DFT results

Al4AsP3 in P3m1 by PBEsol -> electron effective mass m* 0.33 m_0
RbMg4As3 in P4/mmm by r²SCAN -> electron effective mass m* 0.38 m_0
BaBiPuO6 in P-31c by r²SCAN -> electron effective mass m* 19.00 m_0
serpentine Co3H4O9Si2 in P31m, no. 157 by r2SCAN+U+rVV10 -> electron effective mass m* 0.48 m_0
AgMgCr2O8 in C2/m by r²SCAN -> electron effective mass m* 14.00 m_0
AuClCs2 in R-3m, no. 166 by vdW-DF2 -> electron effective mass m* 0.43 m_0
K2Li4PSb in Pmm2 by HISS -> electron effective mass m* 0.31 m_0
R-Nb2O5 by r²SCAN -> electron effective mass m* 0.72 m_0 [measured: Nb2O5 (α): electron mass = 4 m_e (oxygen-deficient, n-type, Seebeck effect)]
RbScSeTe in P1, no. 1 by PBEsol (remark: doubtful) -> electron effective mass m* 0.62 m_0
AgBaHoSe3 in Cmcm, no. 63 by r2SCAN+rVV10 -> electron effective mass m* 0.64 m_0
AgS2Sb in Pnma, no. 62, biaxially strained by +1% in the (010) plane by PBEsol (remark: doubtful) -> electron effective mass m* 0.33 m_0
ordered PbZr0.75Ti0.25O3 in I4mm, no. 107 by r2SCAN+rVV10 -> electron effective mass m* 0.34 m_0